Computed values

We ran HSE06+D3 on rhombohedral Ge$_3$Te$_4$ (space group R$\bar{3}$m, rhombohedral) and found that its share of the heat-carrying phonons' scattering that is by four-phonon collisions at 300 K by the Boltzmann equation in HSE06 is 7.7 % and its free path beyond which half of the heat is carried at 300 K by the Boltzmann equation in HSE06 is 13.8 nm. When NiTaO4 (space group I41md) (temperature: 300) is calculated with HSE06, the share of the heat-carrying phonons' scattering that is by four-phonon collisions at 300 K by the Boltzmann equation in HSE06 is 5.2 % and the free path beyond which half of the heat is carried at 300 K by the Boltzmann equation in HSE06 is 65.6 nm. We ran HSE06 on cubic CaMo$_2$O$_4$ (space group Fd$\bar{3}$m, cubic) (temperature: 300) and found that its share of the heat-carrying phonons' scattering that is by four-phonon collisions at 300 K by the Boltzmann equation in HSE06 is 5.6 % and its free path beyond which half of the heat is carried at 300 K by the Boltzmann equation in HSE06 is 1.7 nm.